First-principles data

crystal & space group & functional & formation energy [eV/atom] \\
\hline
Zn3HgS3Se & Amm2 & r²SCAN+SOC & -0.8 \\